Computed values

silver(II) fluorosulfate (P21/c, No. 14) by HSE → calculated energy band gap 2.0 eV